Computed values

We ran PBEsol on zinc-blende ZnS (F-43m) and found that its volume of the unit cell is 153.2 Å³ and its number of formula units Z is 4.

We ran r2SCAN on anticotunnite Mg2Si and found that its volume of the unit cell (Z = 4) is 233.4 Å³.